DFT results

With r2SCAN+rVV10, we obtain for Cs2HgTe2 (I4/mmm) a formation energy from the elements of -0.88 eV/atom.
With r2SCAN+rVV10, we obtain for BaYAl (Cmcm) a formation energy from the elements of -0.23 eV/atom.
Calculations on Ba2GeSbTe5 (Cmc21) with r2SCAN+rVV10 yield a formation energy from the elements of -1.00 eV/atom.
With r2SCAN, we obtain for HfTi2Ga4 (I4/mmm) a formation energy from the elements of -0.53 eV/atom.
With r2SCAN+rVV10, we obtain for Zn2PtBr8 (C2/m) a formation energy from the elements of -0.67 eV/atom.
With r2SCAN, we obtain for BaCe2O4 (Cmcm) a formation energy from the elements of -3.40 eV/atom.
Calculations on MgCd3S2Se2 (R3m) with PET-OMAD-S (machine-learned potential) yield a formation energy from the elements of -0.76 eV/atom.
Calculations on CaSc2Se4 (Cmcm) with r2SCAN yield a formation energy from the elements of -2.04 eV/atom.
With r2SCAN, we obtain for LaHfZn17 (R3m) a formation energy from the elements of -0.20 eV/atom.
With r2SCAN, we obtain for Lu4Sn3PbO14 (R-3m) a formation energy from the elements of -2.70 eV/atom.
With r2SCAN, we obtain for Zr3MnGa3Ge2 (P-62m) a formation energy from the elements of -0.51 eV/atom.
With r2SCAN, we obtain for CaBi2O4 (C2/m) a formation energy from the elements of -1.84 eV/atom.
Calculations on Cs3AlBi2 (Pbca) with r2SCAN+rVV10 yield a formation energy from the elements of -0.48 eV/atom.
Calculations on C3H7NS (P212121) with r2SCAN+rVV10 yield a formation energy from the elements of -0.12 eV/atom.
With PET-MAD-S 1.6 (machine-learned potential), we obtain for Hf3Zr3GaBi2 (P-62m) a formation energy from the elements of -0.46 eV/atom.
Calculations on Mn2Fe4Ge2C (Fmmm) with r2SCAN yield a formation energy from the elements of 0.03 eV/atom.